First-principles data

- Ga₄In₂PSb₅ in P3m1: SG4 lowest optical phonon at the zone centre (negative if imaginary) 21.95 cm⁻¹